Computed values

* BaNi3 [R-3m]: PET-OMat-S (machine-learned potential) lowest optical phonon frequency at Γ (imaginary shown as negative) 50.46 cm^-1
* Li2AlBS4 [I-4, #82]: DFT-PBEsol lowest optical phonon frequency at Γ (imaginary shown as negative) 133.2 cm^-1, average high-frequency dielectric constant 4.918, directionally averaged long-wavelength refractive index 2.217, refractive index difference ne − no 0.042
* Ti4AuAg [P4/mmm, #123]: MACE-MPA-0 (machine-learned potential) lowest optical phonon frequency at Γ (imaginary shown as negative) 64.51 cm^-1
* Ta5Rh2 [I4/mmm, #139]: DFT-PBEsol lowest optical phonon frequency at Γ (imaginary shown as negative) 63.62 cm^-1
* ScGaN2 [P2/m]: DFT (r2SCAN) lowest optical phonon frequency at Γ (imaginary shown as negative) 64.48 cm^-1
* InGa2AsSb2 [I-4m2, #119]: DFT-PBEsol lowest optical phonon frequency at Γ (imaginary shown as negative) 41.15 cm^-1, isotropic average of the lattice thermal conductivity tensor at 300 K 8.968 W/(m K), phonon thermal conductivity κph in the plane normal to c at 300 K 9.985 W/(m K), mean phonon thermal conductivity κph at 300 K, excluding phonon-isotope scattering 9.048 W/(m K)
* Ga2SeSTe [Cc, #9]: DFT (LDA) lowest optical phonon frequency at Γ (imaginary shown as negative) 47.24 cm^-1
* BaAu2HfSe3S [P1, #1], lattice parameters set to BaAg2HfSe3S values: DFT-PBEsol lowest optical phonon frequency at Γ (imaginary shown as negative) 28.74 cm^-1
* Cs2KRhF6 [Fm-3m]: DFT-PBEsol lowest optical phonon frequency at Γ (imaginary shown as negative) 58.87 cm^-1, average high-frequency dielectric constant 2.560, directionally averaged long-wavelength refractive index 1.600, refractive index difference ne − no 0.000
* In2Ga2AlP5 [R3m, #160]: GFN1-xTB (tight binding) lowest optical phonon frequency at Γ (imaginary shown as negative) 37.03 cm^-1
* TiCu5 [F-43m, #216]: PET-OMAD-S (machine-learned potential) lowest optical phonon frequency at Γ (imaginary shown as negative) 58.68 cm^-1
* vanadium diboride [R-3m, #166], [0001] axis strained by +1.6%, remaining dimensions unchanged: SevenNet-0 (machine-learned potential) lowest optical phonon frequency at Γ (imaginary shown as negative) 167.1 cm^-1
* Ba2Au2In [Immm, #71]: DFT-PBEsol lowest optical phonon frequency at Γ (imaginary shown as negative) 50.38 cm^-1, electron-phonon coupling strength λ 0.555, electron mean free path λ (300 K) 4.365 nm
* CaAuZn2Pb [I4mm]: HSE12s lowest optical phonon frequency at Γ (imaginary shown as negative) 46.47 cm^-1
* ZrMo2N [P4/nmm], on the lattice of ZrNb2N: hybrid DFT (HSE06) lowest optical phonon frequency at Γ (imaginary shown as negative) 85.45 cm^-1
* TlSiS3 [P-31m, #162]: PET-OMat-S+D3(BJ) (machine-learned potential) lowest optical phonon frequency at Γ (imaginary shown as negative) 18.84 cm^-1
* Ag2Te3 [R-3m, #166]: HSE06+D3(BJ) lowest optical phonon frequency at Γ (imaginary shown as negative) -57.73 cm^-1
* MoCo7 [P-6m2]: SevenNet-l3i5 (machine-learned potential) lowest optical phonon frequency at Γ (imaginary shown as negative) 87.04 cm^-1
* In7N3Sb4 [R3, #146], 2 GPa: DFT (r2SCAN) lowest optical phonon frequency at Γ (imaginary shown as negative) 45.48 cm^-1
* RhCu8 [I4/mmm, #139]: DFT (r2SCAN) lowest optical phonon frequency at Γ (imaginary shown as negative) 137.3 cm^-1
* CoPt3Ni4 [P4/mmm]: SevenNet-l3i5 (machine-learned potential) lowest optical phonon frequency at Γ (imaginary shown as negative) 58.04 cm^-1
* TaMo3 [Immm, #71], +4.5% shear, axes [010] and [001]: MACE-MPA-0 (machine-learned potential) lowest optical phonon frequency at Γ (imaginary shown as negative) 154.5 cm^-1
* Y2CuZnP2O2 [P-4m2, #115], lattice parameters set to Y2CuZnAs2O2 values: DFT-PBEsol lowest optical phonon frequency at Γ (imaginary shown as negative) 41.49 cm^-1
* CoCu2In2 [P3m1, #156]: DFT (r2SCAN) (remark: doubtful) lowest optical phonon frequency at Γ (imaginary shown as negative) -58.34 cm^-1
* rock-salt PbSe [Fm-3m], +1.8% shear strain between [001] and [110]: DFT-PBEsol lowest optical phonon frequency at Γ (imaginary shown as negative) 50.66 cm^-1
* NiGe [P63/mmc], on the lattice of NiSn: PET-OMat-S (machine-learned potential) lowest optical phonon frequency at Γ (imaginary shown as negative) 77.90 cm^-1
* La2Y2PSbBi2 [P2/m, #10], (100) biaxial strain, ε = +2.4%: DFT (r2SCAN) lowest optical phonon frequency at Γ (imaginary shown as negative) 51.87 cm^-1
* Ti5Cu [Cmmm, #65]: DFT-PBEsol lowest optical phonon frequency at Γ (imaginary shown as negative) 119.9 cm^-1
* In4As2NP [Cm, #8]: PET-MAD-S 1.6 (machine-learned potential) lowest optical phonon frequency at Γ (imaginary shown as negative) 44.86 cm^-1
* TaVPt6 [Cmmm], +1.6% biaxial strain in the (001) plane: PET-OMat-S (machine-learned potential) lowest optical phonon frequency at Γ (imaginary shown as negative) 46.87 cm^-1
* NiAu [P4/nmm, #129], 8 GPa: hybrid DFT (HSE06) (remark: doubtful: the cell isn't fully relaxed) lowest optical phonon frequency at Γ (imaginary shown as negative) 77.70 cm^-1
* HfMo2Si2C5 [R3m, #160]: DFT (r2SCAN) lowest optical phonon frequency at Γ (imaginary shown as negative) 16.09 cm^-1